ClNiO3Sr2 [P4/nmm, tetragonal] | r2SCAN meta-GGA | net moment: 1.00 μB/formula unit
AlB2O6Sc [R-3, rhombohedral] | HSE06 hybrid DFT | net moment m per formula unit: 0.00 μB
zircon-type CrLuO4 | r2SCAN meta-GGA | magnetic moment: 1.00 μB/formula unit
NaCl-type SeTb | DFT-LDA (remark: other calculations of this phase find no net moment) | total magnetic moment: 6.39 μB/formula unit
Nb4CrCN4 [R3m] | r²SCAN+rVV10 (remark: another spin order may be lower) | net magnetic moment: 2.48 μB per formula unit
Al5CuS8 [P-42m, tetragonal] | r2SCAN meta-GGA | total magnetic moment per formula unit: 0.00 μB
Mn2SiTi [P4/mmm, tetragonal] | r2SCAN meta-GGA | net moment: 3.15 μB/formula unit
CaSe4SnSr2 [Cm, monoclinic] | r2SCAN meta-GGA | magnetic moment: 0.00 μB per formula unit
CaN2O2Y3 [P3m1, trigonal] | r2SCAN meta-GGA | total magnetic moment: 0.00 μB per formula unit
Ba4Te3 [R-3m, rhombohedral] | rev-vdW-DF2 | total magnetic moment: 0.00 μB/formula unit
CaH2Pd [P4/mmm, tetragonal] | DFT (PBE) | total spin moment per formula unit: 0.00 μB
Ba3Cr5O14Sr2 [P-3m1, trigonal] | r2SCAN meta-GGA | magnetic moment per formula unit: 0.00 μB
E-phase NiSiTi | r2SCAN meta-GGA | magnetic moment: 0.00 μB/formula unit
AuSe [C2/m, monoclinic] | r²SCAN+D4 | total spin moment: 0.00 μB per formula unit
B2Ir2Si [I4/mmm, tetragonal] | DFT (PBE) | total spin moment per formula unit: 0.00 μB
Ca9OSn3 [P4/mmm, tetragonal] | r2SCAN meta-GGA | magnetic moment: 0.00 μB/formula unit
Ca3Cr2LaO12Ti2 [P1, triclinic] | r²SCAN+U | magnetic moment: 0.00 μB/formula unit
BaO3Rh [P63/mmc, hexagonal] | r2SCAN meta-GGA | magnetic moment: 0.5 μB/formula unit
CsGaO8Se2 [P-3, trigonal] | r²SCAN+rVV10 | total magnetic moment per formula unit: 0.00 μB
GdLa2Pb9 [P-3m1, trigonal] | HISS (remark: another spin order may be lower) | net magnetic moment: 7.30 μB per formula unit
BiTe [Fm-3m, cubic] | r²SCAN+rVV10 | net magnetic moment: 0.00 μB per formula unit
KSbS2 [Fdd2] | HSE06+D3 | net magnetic moment: 0.00 μB per formula unit
Ag2GeS3 [P21/c, monoclinic] | r2SCAN meta-GGA | total spin moment per formula unit: 0.00 μB
ILaO [P4/nmm, tetragonal] | r²SCAN+rVV10 | total magnetic moment per formula unit: 0.00 μB
Au7Bi4CoSb12 [R-3, rhombohedral] | r2SCAN meta-GGA (remark: the magnetic order is undecided) | total spin moment per formula unit: 0.00 μB
AgGdO2 [R-3m, rhombohedral] | DFT (PBEsol) (remark: other calculations of this phase find no net moment) | total spin moment: 7.0 μB/formula unit
Al4Co2IrPt [R-3m, rhombohedral] | HSE06 hybrid DFT (remark: another spin order may be lower) | magnetic moment: 2.42 μB/formula unit
AsNa3S4 [I-43m, cubic] | r²SCAN+rVV10 | magnetic moment: 0.00 μB per formula unit
AsCsSn [C2/m, monoclinic] | r²SCAN+rVV10 | net magnetic moment: 0.00 μB per formula unit
CoN3Sr4 [C2/m, monoclinic] | r2SCAN meta-GGA (remark: the magnetic order is undecided) | net moment: 0.00 μB/formula unit
Nb2FePt3 [R-3m] | DFT (PBEsol) (remark: not the ground state) | magnetic moment per formula unit: 2.56 μB
Rb2UPuS4 [P2/m] | r²SCAN+rVV10 | magnetic moment: 8.0 μB per formula unit